First-principles data

Cu2Ba3O5 (Immm) by r2SCAN → unit cell volume 324.6 Å³, number of formula units Z 2
SnNbHfS6 (R3) by rVV10 → unit cell volume (hexagonal axes, Z = 3) 617.3 Å³
Zn3Au2Rh (P4/mmm) by PBEsol → unit cell volume (6 atoms) 87.46 Å³
double perovskite MoMnBa2O6 (Fm-3m) by r2SCAN+U → unit cell volume (Z = 4) 551.6 Å³
zinc-blende Sn0.5Ge0.5 by CHGNet 0.3.0 (machine-learned potential) → unit cell volume 243.5 Å³, number of atoms in the cell 8
GaCo2Cr (I4/mmm) by r2SCAN → unit cell volume 91.31 Å³, number of formula units Z 2, volume per atom 11.41 Å³
Ca2AlTaO6 (P4mm) by r2SCAN → unit cell volume (10 atoms) 114.1 Å³
Rh2LiGe (Fm-3m) by r2SCAN-L → unit cell volume 205.4 Å³, number of formula units Z 4